compound, functional, remark, result
Ta2Te3(20-1)/BeTe(110) junction, r²SCAN+rVV10, this method failed a lab check: work of separation, work of separation 0.21 J/m^2
CuGaO2(01-12)/BaSnO3(100) junction, r²SCAN+rVV10, -, work of separation 1.77 J/m^2; minimum interfacial distance 2.02 angstrom; interface dipole (ID) 1.07 eV
Co2MnSi(110)/YPt2(110) junction, r²SCAN+rVV10, -, work of separation 3.32 J/m^2; minimum interfacial distance 2.42 angstrom; Φ(Co2MnSi) − Φ(YPt2) 0.356 eV
Pbca ZnAs(010) on Pnma LaGaO3(100), r²SCAN+rVV10, -, work of separation 1.15 J/m^2; minimum interfacial distance 1.95 angstrom; interface dipole (ID) 0.75 eV
Fe(110) on C-ended MoC(0001) (tungsten carbide structure), r²SCAN+rVV10, -, "work of separation 6.72 J/m^2; effective work of adhesion min(W_sep, 2γ_metal) 5.68 J/m^2; angle of contact 0 deg; metal–substrate distance 1.24 angstrom"
cubic CdSe(110)/cubic CuI(110) junction, r²SCAN+rVV10, -, work of separation 0.73 J/m^2; minimum distance across the interface 2.35 angstrom; interfacial dipole step Δ_dip 0.09 eV
RbF(100)/GaAs(100) junction, r²SCAN+rVV10, -, work of separation 0.538 J/m^2; minimum interfacial distance 2.04 angstrom; interface dipole (ID) -2.66 eV
Ta2AlC(0001)/BaSrTi2O6(100) [perovskite (110)] junction, r²SCAN+rVV10, this method failed a lab check: work of separation, work of separation 2.23 J/m^2